Simulation summary

compound & functional & remark & result \\
\hline
Pm-3m NiAl(110) on R3m BaTiO3(11-20) & r²SCAN+rVV10 & this method failed a lab check: work of separation & work of interfacial separation 1.31 J m-2 \\
Fm-3m SrF2(111) on P21/m HfS3(001) & r²SCAN+rVV10 & - & work of interfacial separation 0.300 J m-2; shortest nearest-neighbor distance across the interface 3.14 Å; potential step due to the interface dipole 0.134 eV \\
cubic Mo(110)/rhombohedral InGaZnO4(11-20) stack & r²SCAN+rVV10 & this method failed a lab check: work of separation & work of interfacial separation 2.41 J m-2 \\
Cmcm SrSn(010) on R3m Ga3PO7(11-20), fit 2 & r²SCAN+rVV10 & this method failed a lab check: work of separation & work of interfacial separation 1.92 J m-2 \\